Calculated properties

cubic PbTe(100) on top of hexagonal BaAgP(10-10) by r2SCAN+rVV10 -> work of separation W_sep 0.72 J m⁻², minimum interfacial distance 2.77 Å
LaPdF6 in #225 by r2SCAN -> convex hull distance ΔE_hull 149 meV atom⁻¹, cohesive energy Ec 4.51 eV/atom, calculated density 3.65 g/cm^3
In2SnBr6 in #2, (110) surface by r2SCAN+rVV10 -> E_surf 0.16 J m⁻²
TiPt2Au in P4/mmm by r2SCAN -> calculated band gap 0.00 eV
MnZrSe4 in C2/m, at 600 K by r2SCAN+rVV10 -> cubic-to-harmonic force ratio in percent at classical thermal displacements 27, percentage contribution of four-phonon processes to the scattering of heat-carrying phonons 15, percentage contribution of tunneling to thermal conductivity 7
NbV2Al in #123 by r2SCAN -> n(Nb 4d) per atom summed over filled states 4.4, centre of gravity of the occupied Nb 4d states with respect to the Fermi energy -2.14 eV, n(V 3d) per atom summed over filled states 3.9, centre of gravity of the occupied V 3d states with respect to the Fermi energy -1.73 eV, n(Al 3p) per atom summed over filled states 2.5, centre of gravity of the occupied Al 3p states with respect to the Fermi energy -2.73 eV
Si1−xGex (x = 0.28125)/Si1−xGex (x = 0.59375), coherently strained to (001)-oriented Si by HSE06 + spin-orbit coupling -> band offset CBM(second layer) − CBM(first layer) 0.124 eV, band offset VBM(first layer) − VBM(second layer) -0.325 eV, calculated Eg(first layer) 0.915 eV, calculated Eg(second layer) 0.713 eV
CoNiSi2 in #4, applied [010]–[001] shear of +1.8% by PBEsol -> calculated band gap 0.00 eV